crystal	symmetry	theory	remark	result
Sr2CuO3	Immm	r2SCAN	-	single-crystal elastic constant C11 165 GPa; single-crystal elastic constant C12 52.0 GPa; single-crystal elastic constant C13 54.4 GPa; single-crystal elastic constant C22 213 GPa; single-crystal elastic constant C23 89.2 GPa; single-crystal elastic constant C33 222 GPa
BaCuAsS4	I-4	r2SCAN+rVV10	-	single-crystal elastic constant C11 60.1 GPa; single-crystal elastic constant C12 19.9 GPa; single-crystal elastic constant C13 27.5 GPa; single-crystal elastic constant C33 34.8 GPa; single-crystal elastic constant C44 13.0 GPa; single-crystal elastic constant C66 17.1 GPa
C24H21F2NO3	P1	r2SCAN+rVV10	-	single-crystal elastic constant C44 7.9 GPa; single-crystal elastic constant C55 9.1 GPa; single-crystal elastic constant C66 7.4 GPa; single-crystal elastic constant C14 -0.8 GPa; single-crystal elastic constant C15 4.7 GPa; single-crystal elastic constant C16 -3.4 GPa
In13Au9Sr4	P-6m2	r2SCAN	-	single-crystal elastic constant C11 95.0 GPa; single-crystal elastic constant C12 58.1 GPa; single-crystal elastic constant C13 54.4 GPa; single-crystal elastic constant C33 85.4 GPa; single-crystal elastic constant C44 25.0 GPa
Ta4V2C3As3	C2/c	r2SCAN	-	single-crystal elastic constant C11 353 GPa; single-crystal elastic constant C12 111 GPa; single-crystal elastic constant C13 164 GPa; single-crystal elastic constant C22 350 GPa; single-crystal elastic constant C23 159 GPa; single-crystal elastic constant C33 340 GPa
V3AgO8	C2/m	r2SCAN	elastically unstable	single-crystal elastic constant C11 96.4 GPa; single-crystal elastic constant C12 57.2 GPa; single-crystal elastic constant C13 25.9 GPa; single-crystal elastic constant C22 181 GPa; single-crystal elastic constant C23 32.7 GPa; single-crystal elastic constant C33 49.9 GPa
Bi2ErO4Br	P4/mmm	r2SCAN	-	single-crystal elastic constant C11 178 GPa; single-crystal elastic constant C12 95.7 GPa; single-crystal elastic constant C13 33.3 GPa; single-crystal elastic constant C33 85.7 GPa; single-crystal elastic constant C44 28.1 GPa; single-crystal elastic constant C66 92.0 GPa
Al8CuIr2	Immm	r2SCAN	-	single-crystal elastic constant C11 267 GPa; single-crystal elastic constant C12 75.7 GPa; single-crystal elastic constant C13 132 GPa; single-crystal elastic constant C22 194 GPa; single-crystal elastic constant C23 93.1 GPa; single-crystal elastic constant C33 244 GPa
RhBa3O6	C2/m	r2SCAN	-	single-crystal elastic constant C46 -12.9 GPa
Rh2TiMg2	Cmmm	r2SCAN	elastically unstable	single-crystal elastic constant C44 -79.5 GPa; single-crystal elastic constant C55 51.5 GPa; single-crystal elastic constant C66 48.1 GPa
Zn3MgLa2Ge4	P-4m2	r2SCAN	-	single-crystal elastic constant C11 102 GPa; single-crystal elastic constant C12 48.1 GPa; single-crystal elastic constant C13 57.9 GPa; single-crystal elastic constant C33 112 GPa; single-crystal elastic constant C44 42.4 GPa; single-crystal elastic constant C66 31.6 GPa
ZnGeS3O12	R3c	r2SCAN	-	single-crystal elastic constant C11 103 GPa; single-crystal elastic constant C12 28.6 GPa; single-crystal elastic constant C13 77.0 GPa; single-crystal elastic constant C33 187 GPa; single-crystal elastic constant C44 57.0 GPa; single-crystal elastic constant C14 -14.4 GPa
CuZrSi2	P4/nmm	r2SCAN	-	single-crystal elastic constant C11 244 GPa; single-crystal elastic constant C12 94.7 GPa; single-crystal elastic constant C13 92.9 GPa; single-crystal elastic constant C33 193 GPa; single-crystal elastic constant C44 117 GPa; single-crystal elastic constant C66 114 GPa
V6KO11	P21	r2SCAN+U	-	single-crystal elastic constant C44 94.8 GPa; single-crystal elastic constant C55 31.3 GPa; single-crystal elastic constant C66 84.6 GPa; single-crystal elastic constant C15 -6.4 GPa; single-crystal elastic constant C25 -2.7 GPa; single-crystal elastic constant C35 7.6 GPa
Cr2(PO4)I	P21/c	r2SCAN+U	-	single-crystal elastic constant C44 34.9 GPa; single-crystal elastic constant C55 34.2 GPa; single-crystal elastic constant C66 23.5 GPa; single-crystal elastic constant C15 5.7 GPa; single-crystal elastic constant C25 -14.2 GPa; single-crystal elastic constant C35 -34.7 GPa
MnCeRbSe3	Cmcm	r2SCAN+rVV10	-	single-crystal elastic constant C44 1.2 GPa; single-crystal elastic constant C55 24.2 GPa; single-crystal elastic constant C66 17.3 GPa
MoSrLiF6	P312	r2SCAN+U	-	single-crystal elastic constant C11 81.5 GPa; single-crystal elastic constant C12 44.6 GPa; single-crystal elastic constant C13 47.9 GPa; single-crystal elastic constant C33 76.3 GPa; single-crystal elastic constant C44 35.8 GPa; single-crystal elastic constant C15 11.4 GPa
ReTe2Cl12	P-1	r2SCAN+rVV10	-	single-crystal elastic constant C45 0.2 GPa; single-crystal elastic constant C46 -2.0 GPa; single-crystal elastic constant C56 -2.2 GPa
In3Ni2Y3	P-62m	r2SCAN	-	single-crystal elastic constant C11 119 GPa; single-crystal elastic constant C12 66.2 GPa; single-crystal elastic constant C13 61.1 GPa; single-crystal elastic constant C33 95.1 GPa; single-crystal elastic constant C44 49.9 GPa
LiCs2AsO4	Cmc21	r2SCAN	-	single-crystal elastic constant C11 83.9 GPa; single-crystal elastic constant C12 19.3 GPa; single-crystal elastic constant C13 15.6 GPa; single-crystal elastic constant C22 46.3 GPa; single-crystal elastic constant C23 21.7 GPa; single-crystal elastic constant C33 64.8 GPa
SrBiO4B	P21/c	r2SCAN	-	single-crystal elastic constant C11 118 GPa; single-crystal elastic constant C12 59.5 GPa; single-crystal elastic constant C13 67.5 GPa; single-crystal elastic constant C22 130 GPa; single-crystal elastic constant C23 62.6 GPa; single-crystal elastic constant C33 136 GPa
Sn6Te5S	C2/m	r2SCAN+rVV10	-	single-crystal elastic constant C44 48.2 GPa; single-crystal elastic constant C55 49.1 GPa; single-crystal elastic constant C66 32.3 GPa; single-crystal elastic constant C15 -23.3 GPa; single-crystal elastic constant C25 23.3 GPa; single-crystal elastic constant C35 -0.4 GPa
Sc4SiS2	Cmcm	r2SCAN	-	single-crystal elastic constant C44 40.8 GPa; single-crystal elastic constant C55 55.6 GPa; single-crystal elastic constant C66 82.5 GPa
Zr2AsTe2	R-3m	r2SCAN+rVV10	-	single-crystal elastic constant C11 121 GPa; single-crystal elastic constant C12 31.2 GPa; single-crystal elastic constant C13 17.5 GPa; single-crystal elastic constant C33 51.6 GPa; single-crystal elastic constant C44 18.9 GPa; single-crystal elastic constant C14 -7.1 GPa